Calculated properties

| Compound | Symmetry | Case | Theory | Remark | Result |
|---|---|---|---|---|---|
| BiInTe2 | R-3m | - | r²SCAN+rVV10 | - | Pugh ratio (K/G) 1.49; longitudinal wave velocity 3.10 km/s; transverse elastic wave velocity vt 1.85 km/s; average acoustic velocity 2.04 km/s; Debye characteristic temperature 190 K; κph,min 0.37 W/(m K) |
| K3Cd2SbO6 | C2/m | V_{Cd} defect, in the growth limit that most favours this defect | r²SCAN with HSE06 band edges | - | formation energy at the VBM for charge state +1 3.33 eV; formation energy at the VBM for charge state -1 4.63 eV; formation energy at the VBM for charge state -2 6.15 eV |
| Y2Pd2Si3 | Cmcm | - | r²SCAN | metallic, and in good metals electrons carry most of the heat | Pugh ratio (K/G) 1.63; longitudinal wave velocity 6.03 km/s; transverse elastic wave velocity vt 3.50 km/s; average acoustic velocity 3.88 km/s; Debye characteristic temperature 441 K; κph,min 1.1 W/(m K) |
| InTaO3 | C2/m | n-type carriers | HSE06+SOC | - | 600 K Seebeck coefficient when doped to 1e+18 carriers per cubic centimeter -590 uV/K; 600 K Seebeck coefficient when doped to 1e+19 carriers per cubic centimeter -393 uV/K; 600 K Seebeck coefficient when doped to 1e+20 carriers per cubic centimeter -207 uV/K; 600 K Seebeck coefficient when doped to 1e+21 carriers per cubic centimeter -82 uV/K |
| LaPt3In3 | P63/m | - | r²SCAN | - | Drude plasma frequency 3.03 eV; rms electron group velocity at EF 3.86 ×10⁵ m/s; product of resistivity and mean free path 23.3 ×10⁻¹⁶ Ω m²; minimum plasma frequency 2.55 eV; maximum plasma energy ħω_p 3.80 eV; product of bulk resistivity and mean free path (ρ0λ) along the optimal axis 16.4 ×10⁻¹⁶ Ω m² |
| strontium hydride chloride | P4/nmm | hole-type charge carriers | HSE06+SOC | The holes are so heavy that they may hop rather than move in bands, which the calculation assumes | 300 K Seebeck coefficient when doped to 1e+18 carriers per cubic centimeter 776 uV/K; 300 K Seebeck coefficient when doped to 1e+19 carriers per cubic centimeter 578 uV/K; 300 K Seebeck coefficient when doped to 1e+20 carriers per cubic centimeter 379 uV/K; 300 K Seebeck coefficient when doped to 1e+21 carriers per cubic centimeter 175 uV/K |
| ytterbium dihydride | Fm-3m | - | r²SCAN | metallic, and in good metals electrons carry most of the heat | Pugh ratio (K/G) 1.23; longitudinal wave velocity 3.82 km/s; transverse elastic wave velocity vt 2.39 km/s; average acoustic velocity 2.63 km/s; Debye characteristic temperature 344 K; κph,min 0.92 W/(m K) |
| Mg5RhAu2In2 | P4/mbm | - | r²SCAN | - | volume 20 Å³ per atom |
| TiRe | Pm-3m | Cu in dilute solid solution | r²SCAN | it replaces Re | enthalpy of solution at saturation 0.10 eV; misfit volume ΔV -0.4 Å³ per solute atom |
| Ta2AlC(0001) [P63/mmc] on top of molybdenum disulfide (0001) [P63/mmc] | - | - | r²SCAN+rVV10 | - | shortest interatomic distance across the interface 2.48 Å; interface dipole potential 0.0833 eV |
| La6BiAs5 | C2/m | - | r²SCAN+rVV10 | - | ρλ product along the least favorable axis 491 ×10⁻¹⁶ Ω m² |
| W3Ru3Cd | P-6m2 | - | r²SCAN | - | density 14.79 g/cc; decomposition energy (negative if stable) 342 meV/atom; cohesive energy 5.95 eV per atom; DOS at EF 0.60 per eV per atom |
| Mg2CdZn2S5 | I-4m2 | - | DD-r²SCANH with spin-orbit coupling | - | DD-r²SCANH direct–fundamental gap difference Eg,dir − Eg 0.00 eV |
| MgGa2GeN4 | I-42m | - | r²SCAN | - | formation enthalpy -0.7 eV per atom |
| indium arsenide (100) [F-43m] deposited on copper aluminum ditelluride (001) [I-42d], lattice match 2 | - | - | r²SCAN+rVV10 with dielectric-dependent hybrid r²SCAN band edges | not checked against measurements | valence band offset (InAs relative to CuAlTe2) -0.30 eV; conduction band offset (InAs relative to CuAlTe2) -2.25 eV |
| Sc2RhCuAl4 | Amm2 | - | r²SCAN | - | Re εr at 633 nm wavelength -2.2; imaginary part of the dielectric function at 633 nm 19 |
| Ba6Te2Se3S | C2/m | - | r²SCAN+rVV10 | - | shear modulus of elasticity 22.0 GPa; tensile modulus 55.2 GPa; Poisson ratio (ν) 0.26; density 4.93 g/cc; bulk modulus (K) 37.9 GPa; universal anisotropy factor AU 1.2 |
| Ca3MnAl3Si2 | P-62m | - | r²SCAN | - | volume magnetization μ0M 0.23 T; spin polarization at the Fermi level -54 % |
| SnSiP3 | Pnma | hole-type charge carriers | HSE06+SOC | - | 600 K Seebeck coefficient when doped to 1e+18 carriers per cubic centimeter 0 uV/K; 600 K Seebeck coefficient when doped to 1e+19 carriers per cubic centimeter 0 uV/K; 600 K Seebeck coefficient when doped to 1e+20 carriers per cubic centimeter -1 uV/K; 600 K Seebeck coefficient when doped to 1e+21 carriers per cubic centimeter -4 uV/K |
| dicesium disulfide | P41212 | - | r²SCAN+rVV10 shifted to the HSE06 gap | - | refractive index in the long-wavelength limit 1.81; electronic contribution to the dielectric constant 3.26; refractive index at 589 nm 1.86; zero-frequency electronic birefringence Δn(0) 0.013; birefringence Δn at 589 nm 0.016; Abbe number Vd 18 |
| Li2BeGeSe4 | I-4 | - | HSE06 | - | calculated electronic band gap 2.9 eV |
| SeI2 | Fd-3m | - | r²SCAN+rVV10 | - | electron density-of-states effective mass 0.19 mₑ; 300 K effective density of conduction-band states NC 2.1e+18 per cm³; energy difference between the first and second conduction bands 3.20 eV; hole effective mass 1.1 mₑ; density-of-states mass md* for holes 4.6 mₑ; effective density of states in the valence band at 300 K 2.5e+20 per cm³ |
| FrRb3H4 | I4/mmm | - | r²SCAN+SOC | - | Eg (r2SCAN+SOC) 2.61 eV |
| CuH2N | P-421m | - | HSE06+D3(BJ) | doubtful: it relaxed to a cell whose proportions differ from the given one's by over 8% | formation enthalpy 0.1 eV per atom |